DFT results

* CsCo₂FeO₆ [No. 122]: r2SCAN+U cell volume V 821.2 Å³, number of formula units Z 4
* BaNbSbO₆ [No. 149]: GGA-PBE cell volume V (9 atoms) 146.0 Å³, volume per atom 16.22 Å³
* PbBiO2Cl [Cmcm]: r²SCAN cell volume V (Z = 4) 394.8 Å³
* TlPbFeBr₅ [No. 15]: r2SCAN+U+rVV10 cell volume V (Z = 4) 1120 Å³
* IrPt2NiSi4 [Pm]: r²SCAN cell volume V (Z = 1) 112.8 Å³
* Sc₂LuAlO₆ [No. 146]: LDA cell volume V (hexagonal axes, 30 atoms) 323.2 Å³, volume per atom 10.77 Å³
* Y₈FeGa₂ [No. 12]: r²SCAN cell volume V (Z = 2) 594.9 Å³
* Ga4SbAs3 [I-42m]: r2SCAN+rVV10 cell volume V 382.4 Å³, number of formula units Z 2
* Ba₂RhIr₃Sn₄ [No. 115]: r²SCAN cell volume V 233.1 Å³, number of formula units Z 1, volume per atom 23.31 Å³
* PbSi₇N₁₀ [No. 7]: r²SCAN cell volume V 428.8 Å³, number of atoms in the cell 36, volume per atom 11.91 Å³
* LiSbO₃ [No. 148]: r2SCAN+rVV10 cell volume V (hexagonal axes) 334.2 Å³, number of formula units Z 6
* NaAlSe₂ [No. 122]: r²SCAN cell volume V (Z = 4) 418.7 Å³
* PdCuSn8 [C222]: PET-MAD-S 1.6 (machine-learned potential) cell volume V (20 atoms) 482.9 Å³
* MgAsPN4 [Cc]: r²SCAN cell volume V (Z = 4) 349.1 Å³
* C₆H₈O₄ [No. 2]: rVV10 cell volume V (18 atoms) 158.9 Å³
* CsHgAlCl₆ [No. 149]: HSE cell volume V 293.3 Å³, number of atoms in the cell 9
* Be₅B₇ [No. 215]: GGA-PBE cell volume V 83.28 Å³, number of formula units Z 1
* CrFeSi [No. 11]: GGA-PBE cell volume V 142.1 Å³, number of formula units Z 4
* BaLaAlO4 [I4mm]: r²SCAN cell volume V (14 atoms) 190.3 Å³, volume per atom 13.59 Å³
* Fe₂Ga [No. 65]: PET-OMat-S (machine-learned potential) cell volume V 75.95 Å³, number of formula units Z 2
* Bi₂SO₅ [No. 2]: r2SCAN+rVV10 cell volume V 883.8 Å³, number of formula units Z 8, volume per atom 13.81 Å³
* HfZrNbN₃ [No. 164]: PET-OMAD-S (machine-learned potential) cell volume V 134.4 Å³, number of atoms in the cell 12
* HfTiCoSi₂ [No. 119]: r²SCAN (remark: doubtful) cell volume V 159.7 Å³, number of atoms in the cell 10
* LiFe3O4 [P-1]: r2SCAN+U cell volume V 78.32 Å³, number of formula units Z 1
* TaNbAsP [No. 44]: HSE cell volume V 131.1 Å³, number of formula units Z 2
* Pb₄S₂SeTe [No. 6]: rev-vdW-DF2 cell volume V (8 atoms) 237.0 Å³
* Ag₂CdGeTeSe₃ [No. 8]: r2SCAN+rVV10 cell volume V 436.2 Å³, number of formula units Z 2, volume per atom 27.26 Å³
* K₃B₂Ta₃O₁₂ [No. 189]: r²SCAN cell volume V 263.0 Å³, number of formula units Z 1
* Pb₂V₂O₅(SeO₃)₂ [No. 2]: vdW-DF2 cell volume V (Z = 2) 522.6 Å³
* PrAgSb₂ [No. 129]: r²SCAN cell volume V 209.8 Å³, number of formula units Z 2
* Cu₂Sb [No. 129]: vdW-DF2 cell volume V 114.0 Å³, number of formula units Z 2
* In₂Al₂AsSb₃ [No. 115]: PET-OMAD-S (machine-learned potential) cell volume V 241.4 Å³, number of formula units Z 1